{"compound": "IrCuAl2", "space_group": "Cmme", "method": "PET-OMat-S (machine-learned potential)", "unit cell volume [Å³]": 218.0, "number of formula units Z": 4}
{"compound": "GdYNb2O8 (gadolinium yttrium niobium oxide)", "space_group": "I-4m2", "method": "DFT-PBEsol", "unit cell volume (24 atoms) [Å³]": 349.8, "volume per atom [Å³]": 14.58}
{"compound": "intermetallic CoAl4", "space_group": "I4/mmm", "method": "DFT-r2SCAN", "unit cell volume [Å³]": 141.6, "number of formula units Z": 2, "volume per atom [Å³]": 14.16}
{"compound": "Y2CrMnO6 (yttrium chromium manganese oxide)", "space_group": "P21/c", "method": "PBE+U", "unit cell volume (Z = 2) [Å³]": 230.4}
{"compound": "Na2LaBiTe3S", "space_group": "Pm", "method": "PET-OMat-S (machine-learned potential)", "unit cell volume (Z = 1) [Å³]": 258.6}
{"compound": "Mg2PAs3", "space_group": "Cmc21", "method": "N12", "unit cell volume (24 atoms) [Å³]": 569.0}
{"compound": "Ag4SeSO8", "space_group": "F222", "method": "SevenNet-l3i5 (machine-learned potential)", "unit cell volume (56 atoms) [Å³]": 844.2}
{"compound": "Y2Ge3N4", "space_group": "P-421m", "method": "DFT-r2SCAN", "unit cell volume [Å³]": 273.6, "number of atoms in the cell": 18, "volume per atom [Å³]": 15.20}
{"compound": "MgZn3O4", "space_group": "Pm", "method": "PET-OMat-S (machine-learned potential)", "unit cell volume [Å³]": 98.88, "number of atoms in the cell": 8}
{"compound": "MgYPd", "space_group": "Pnma", "method": "DFT-PBEsol", "unit cell volume [Å³]": 252.3, "number of atoms in the cell": 12}
{"compound": "Al4N2AsSb", "space_group": "Pmm2", "method": "PET-OMAD-S (machine-learned potential)", "remark": "doubtful: it relaxed to a cell whose proportions differ from the given one's by over 8%", "unit cell volume (8 atoms) [Å³]": 132.5}
{"compound": "Pb2CdO2Br2", "space_group": "C2/m", "method": "r2SCAN+rVV10", "unit cell volume (Z = 2) [Å³]": 319.9, "volume per atom [Å³]": 22.85}
{"compound": "PdCuAg6", "space_group": "Fmmm", "method": "DFT-r2SCAN", "unit cell volume (Z = 4) [Å³]": 521.2, "volume per atom [Å³]": 16.29}
{"compound": "KSmS2 (potassium samarium sulfide)", "space_group": "R-3m", "method": "DFT-r2SCAN", "unit cell volume (hexagonal axes, 12 atoms) [Å³]": 325.1}
{"compound": "HfTiCO", "space_group": "R3m", "method": "DFT-r2SCAN", "unit cell volume (hexagonal axes) [Å³]": 133.8, "number of atoms in the cell": 12}
{"compound": "Cd4SSeTe2", "space_group": "Cm", "method": "SevenNet-0 (machine-learned potential)", "unit cell volume [Å³]": 513.5, "number of atoms in the cell": 16}
{"compound": "intermetallic Mn2AlPd9", "space_group": "P-3m1", "method": "BEEF-vdW", "unit cell volume (12 atoms) [Å³]": 185.1}
{"compound": "intermetallic PdSn2", "space_group": "Fm-3m", "method": "DFT (LDA)", "unit cell volume (Z = 4) [Å³]": 260.3}
{"compound": "Hf3S5Te", "space_group": "P31m", "method": "r2SCAN+D3(BJ)", "unit cell volume [Å³]": 219.7, "number of atoms in the cell": 9, "volume per atom [Å³]": 24.41}
{"compound": "ZnBe3Se4", "space_group": "P-43m", "method": "DFT-r2SCAN", "unit cell volume [Å³]": 148.3, "number of atoms in the cell": 8, "volume per atom [Å³]": 18.54}
{"compound": "CuAlSe2", "space_group": "P42/m", "method": "DFT-HSE06", "unit cell volume (Z = 2) [Å³]": 226.6}
{"compound": "Sn2GeSi7", "space_group": "R3m", "method": "DFT-r2SCAN", "unit cell volume (hexagonal axes, 30 atoms) [Å³]": 691.0}
{"compound": "Na2BaOS", "space_group": "Cmcm", "method": "DFT-r2SCAN", "unit cell volume [Å³]": 414.6, "number of atoms in the cell": 20, "volume per atom [Å³]": 20.73}
{"compound": "NbSi4C5", "space_group": "R3m", "method": "GFN1-xTB (tight binding)", "unit cell volume (hexagonal axes) [Å³]": 353.2, "number of formula units Z": 3}
{"compound": "CdInPS", "space_group": "R3m", "method": "SCAN", "unit cell volume (hexagonal axes, Z = 3) [Å³]": 303.3, "volume per atom [Å³]": 25.28}
{"compound": "intermetallic RuPt3", "space_group": "Pmmm", "method": "DFT-PBEsol", "unit cell volume [Å³]": 58.33, "number of atoms in the cell": 4, "volume per atom [Å³]": 14.58}
{"compound": "MgZn2Se3", "space_group": "P3m1", "method": "DFT-PBEsol", "unit cell volume (Z = 1) [Å³]": 141.6}
{"compound": "TlLaOSe", "space_group": "P21/m", "method": "r2SCAN+rVV10", "unit cell volume [Å³]": 192.1, "number of formula units Z": 2}
{"compound": "intermetallic BaAuGa", "space_group": "P213", "method": "PET-OMAD-S (machine-learned potential)", "unit cell volume (12 atoms) [Å³]": 329.6}
{"compound": "trigonal tellurium", "space_group": "P3221", "method": "vdW-DF", "unit cell volume (3 atoms) [Å³]": 113.6, "volume per atom [Å³]": 37.87}
{"compound": "Ga4As2N3Sb3", "space_group": "Cm", "method": "PET-MAD-S 1.6 (machine-learned potential)", "unit cell volume [Å³]": 480.4, "number of formula units Z": 2, "volume per atom [Å³]": 20.02}
{"compound": "MoSnS4 (molybdenum tin sulfide)", "space_group": "Cmmm", "method": "DFT-PBEsol", "unit cell volume (Z = 2) [Å³]": 249.5}